Rb2Te2 [P-62m, #189]
functional: diffusion Monte Carlo on cohesion (with LDA's fixed nodes, against r²SCAN+rVV10)
cohesive energy correction ΔE_coh from diffusion quantum Monte Carlo: -0.03 eV per atom

KBBr3 [P21/c]
functional: diffusion Monte Carlo on cohesion (with LDA's fixed nodes, against r²SCAN)
cohesive energy correction ΔE_coh from diffusion quantum Monte Carlo: 0.05 eV per atom

Ca4TeS3 [Pm-3m]
functional: diffusion Monte Carlo on cohesion (with LDA's fixed nodes, against r²SCAN)
cohesive energy correction ΔE_coh from diffusion quantum Monte Carlo: -0.16 eV per atom